tetragonal Ru5WV4 (P4/mmm) | r²SCAN | ρλ along the worst axis: 19.9 ×10⁻¹⁶ Ω m² | spin polarization of the current: 14 %
tetragonal PtTa7 (I4/mmm), -1.5% axial strain in the [100] direction | GGA-PBEsol | frequency of the lowest Γ-point optical mode (negative values denote imaginary frequencies): 103.3 1/cm
Ta5Ni13Pd2 (I4/m) | r²SCAN | D_calc: 12.53 g/cm³ | energy relative to competing phases: 20 meV per atom | atomisation energy per atom: 5.76 eV atom⁻¹ | electronic density of states at the Fermi level N(E_F): 0.37 per eV per atom
Al7BN8 (Cm), interstitial As | DD-RSH-CAM | charge-state transition level (0/-1) referenced to the VBM: 3.73 eV | charge-state transition level (0/-1) under the CBM: 2.24 eV | charge-state transition level (-1/-2) referenced to the VBM: 4.97 eV | charge-state transition level (-1/-2) under the CBM: 1.00 eV
rhombohedral SnMnZn2O6 (R-3m) | r2SCAN+U+rVV10 (remark: the magnetic order is undecided) | net magnetic moment μ: 0.34 Bohr magnetons per atom
Ag2O(100) (Pn-3m) grown on NaBr(100) (Fm-3m) | r2SCAN+rVV10 | separation work: 0.716 J m-2 | shortest nearest-neighbor distance across the interface: 2.25 angstrom | interfacial dipole: 0.552 eV
Sr2ZnOsO6 (I4/m) | r²SCAN | net magnetic moment μ: 0.20 Bohr magnetons per atom
triclinic C16H14N2O10 (P-1) | r2SCAN+rVV10 shifted to the HSE06 gap | refractive index n at 52° from [010] (λ = 589 nm): 1.53 | refractive index at 589 nm for light polarized at 43° to a: 1.84 | refractive index at 37° from [001] at a wavelength of 589 nm: 2.32